First-principles data

Q: What does MACE-MPA-0+D3(BJ) (machine-learned potential) give for La3Y2ScO9 [P3m1]?
A: The volume of the unit cell (Z = 1) is 216.7 Å³.